* PaPt3 in Pm-3m, no. 221: DFT (PBE) maximum local magnetic moment 0.52 μ_B, net magnetization 0.12 T, magnitude of the spin polarisation P at the Fermi energy 55 %, min(E_non-FM) − EFM 11 meV per magnetic atom
* Fe2TiAl in P4/mmm, no. 123: DFT (r2SCAN) density 6.04 g cm⁻³, E_hull (compound itself excluded from the hull) 48 meV/atom, DOS at the Fermi level 0.57 per eV per atom